Ni13Zn3 [Amm2] | r2SCAN meta-GGA | magnetisation: 0.48 T | spin polarisation at Fermi level: -67 %
C13H15CuN3O5 [Pc] | r²SCAN+rVV10 | volume: 9.4 Å³ per atom
VNi4Ga3 [P4/mmm] | r2SCAN meta-GGA | elastic constant (C11): 214 GPa | elastic constant (C12): 154 GPa | elastic constant (C13): 172 GPa | elastic constant (C33): 204 GPa | elastic constant (C44): 112 GPa | elastic constant (C66): 101 GPa
AgAuF5 [P-1], (011) surface, ending in F over F and AgAuF | r2SCAN meta-GGA | outer atoms move out from slab middle (F): -0.05 Å
Ca2ZnWO6 [C2/m] | r2SCAN meta-GGA | bulk over shear modulus: 2.49 | longitudinal sound speed: 6.29 km/s | transverse sound speed: 3.22 km/s | mean sound speed: 3.61 km/s | Debye temperature: 472 K | minimum lattice thermal conductivity: 1.4 W/(m K)
CsB3H8 [Cmcm] | r2SCAN meta-GGA | mean Bader charge (Cs): 0.89 e | mean Bader charge (B): 1.37 e | mean Bader charge (H): -0.62 e
Sr2Pt4InSn3 [P-4m2] | r2SCAN meta-GGA | colour CIELAB (L*): 83 | colour CIELAB (a*): -6 | colour CIELAB (b*): 11 | colour CIELAB (C*): 12
KH (potassium hydride) [Cmcm] | HSE06 hybrid DFT | calculated band gap: 3.84 eV
Sr2(CN2)Cl2 [C2/m], substitutional oxygen on the nitrogen site, in the growth that favours it most | r²SCAN with HSE06 band edges (remark: further charges may be stable) | formation energy with Fermi level in mid gap: 1.60 eV
ZnS(110) covered by Be | r2SCAN meta-GGA | interface energy: 1.43 J/m²
Ba2LaTaO6 [R-3], substitutional lutetium on the tantalum site, 1 in 4 | optB86b-vdW (remark: doubtful: it includes the strain energy of another functional's geometry) | substitution energy: 3.92 eV
V12MnGe3 [Pmmm] | r2SCAN meta-GGA | elastic constant (C44): 78.2 GPa | elastic constant (C55): 87.0 GPa | elastic constant (C66): 83.2 GPa
PdCu2 [C2/m], +2.4% uniaxial strain along [100], other dimensions held | MACE-MPA-0 (machine-learned potential) | lowest optical phonon at the zone centre (negative if imaginary): 93.80 cm⁻¹
LiZrSbS4 [Imma] | r²SCAN + spin-orbit coupling | valence spin splitting: 0.00 meV | valence spin splitting coefficient α: 0.00 eV Å | conduction spin splitting: 0.00 meV | conduction spin splitting coefficient α: 0.00 eV Å
AuAsS [Pca21] | r²SCAN+rVV10 shifted to the HSE06 gap | calculated onset above band gap: 0.35 eV | onset of direct absorption at 10 per μm: 1.67 eV | direct absorption at 589 nm: 40 per μm | efficiency of an ideal solar cell 0.5 μm thick by direct absorption: 20.3 %
Cs6Ho21S34Cl [C2/m] | HSE06 hybrid DFT (remark: 4f levels left out) | calculated least direct gap: 2.76 eV